DFT-PBEsol predicts that LiLu$_2$RuO$_6$ (P2$_1$/c, No. 14) has a unit cell volume of 214.8 Å³ and a number of atoms in the cell of 20. DFT-r2SCAN gives Ga$_2$TeSe$_2$ (I4$_1$md, No. 109) a cell volume V (20 atoms) of 583.4 Å³. DFT-r2SCAN gives Mn2FeSb2 (P3m1) a volume of the unit cell of 92.10 Å³ and a number of atoms in the cell of 5. DFT-r2SCAN predicts that MnGa (Pm$\bar{3}$m, No. 221) has a volume of the unit cell (2 atoms) of 28.61 Å³ and a volume per atom of 14.30 Å³. r2SCAN+U gives CaMgP2O7 (P-1) a volume of the conventional unit cell of 252.3 Å³ and a number of atoms in the cell of 22. PET-MAD-S 1.6 (machine-learned potential) predicts that Cs$_2$Au$_2$Zn$_2$TeSe$_3$ (Cm, No. 8) has a volume of the conventional unit cell (20 atoms) of 615.1 Å³. r2SCAN+D3(BJ) gives W2Mo2Se3Te5 (Pm) a conventional cell volume of 288.0 Å³ and a number of atoms in the cell of 12. DFT-PBEsol gives ZrNbV$_2$Ge$_2$ (P4mm, No. 99) a volume of the unit cell (6 atoms) of 94.13 Å³.